| Compound | Space group | Functional | Result |
|---|---|---|---|
| SrHfPb2O6 | F-43m | r²SCAN | volume of the unit cell 580.1 Å³; number of atoms in the cell 40 |
| Hg3Si4O8 | R-3m | HSE | volume of the unit cell (hexagonal axes, Z = 3) 1026 Å³ |
| hexagonal SnHgCaSe₃ | #174 | GGA-PBE | volume of the unit cell (6 atoms) 209.9 Å³ |
| tetragonal BaC2 | I4/mmm | r2SCANh | volume of the unit cell (Z = 2) 138.5 Å³ |